Calculated properties

Formula & Space group & Method & Result \\
\hline
RbKAgP & P21/m & N12 & Voigt–Reuss–Hill shear modulus 9.68 GPa; E_Hill 25.22 GPa; ν_VRH 0.303; polycrystalline longitudinal sound velocity 3.026 km s⁻¹; transverse acoustic velocity vT in polycrystalline form 1.609 km s⁻¹; Debye temperature from elastic constants 173.7 K \\
tetragonal MoRu4Ge3 & I4/mmm & PET-OMat-S (machine-learned potential) & Voigt–Reuss–Hill shear modulus 46.39 GPa; E_Hill 129.7 GPa; c11 271.3 GPa; c12 156.7 GPa; c13 194.4 GPa; c33 276.0 GPa \\
monoclinic La2Pd4Pt2Si & C2/m & PET-OMat-S (machine-learned potential) & Voigt–Reuss–Hill shear modulus 38.09 GPa; E_Hill 103.6 GPa; ν_VRH 0.360; polycrystalline longitudinal sound velocity 3.998 km s⁻¹; transverse acoustic velocity vT in polycrystalline form 1.872 km s⁻¹; Debye temperature from elastic constants 235.0 K \\
Ca3MgO & Pm-3m & SevenNet-l3i5 (machine-learned potential) & Voigt–Reuss–Hill shear modulus 20.19 GPa; E_Hill 49.73 GPa; c11 48.82 GPa; c12 21.97 GPa; c44 26.53 GPa; ν_VRH 0.232 \\
half-Heusler NbIrGe & F-43m & DFT-PBEsol & Voigt–Reuss–Hill shear modulus 79.75 GPa; E_Hill 212.1 GPa; c11 286.8 GPa; c12 168.3 GPa; c44 97.32 GPa \\
BaSr3PBr5 & Imm2 & MACE-MPA-0+D3(BJ) (machine-learned potential) & Voigt–Reuss–Hill shear modulus 15.74 GPa; E_Hill 40.08 GPa; highest phonon frequency at q = 0 for the cell used in the calculation 226.1 cm-1; ν_VRH 0.273; polycrystalline longitudinal sound velocity 3.523 km s⁻¹; transverse acoustic velocity vT in polycrystalline form 1.968 km s⁻¹ \\
HgCdTe2 & P63mc & DFT (r2SCAN) & Voigt–Reuss–Hill shear modulus 13.95 GPa; E_Hill 37.54 GPa; c11 60.73 GPa; c12 33.60 GPa; c13 26.51 GPa \\
rhombohedral Ru2Ni3Cu2 & R-3m & MACE-MPA-0 (machine-learned potential) & Voigt–Reuss–Hill shear modulus 96.25 GPa; E_Hill 250.2 GPa; c11 375.4 GPa; c12 153.0 GPa; c13 121.2 GPa; c33 338.3 GPa \\